## CaHgCd2Se4 (space group #121)
HSE06 hybrid DFT results
computed Eg: 1.84 eV

## Be2Mg2Se3Te (space group R3m)
r2SCAN meta-GGA results
computed Eg: 1.72 eV